First-principles data

rocksalt MgSe [No. 225], ε_biax = +4.5% in the (110) plane / r2SCAN / theoretical band gap: 2.01 eV [expt.: unstrained MgSe (zinc blende, F-43m): band gap = 4.05 eV (300 K)]
orthorhombic RbKHgO [No. 44] / r²SCAN+rVV10 / volume: 28.6 Å³ per atom
Sr2GaBr [P21/m] / r²SCAN+rVV10 / quadrupole coupling size (Br): 11.5 MHz / highest NQR line (Br): 5.90 MHz
Li2Tl2IrO6 [C2/m] / r2SCAN / states at Fermi level with spin-orbit coupling: 0.26 per eV per atom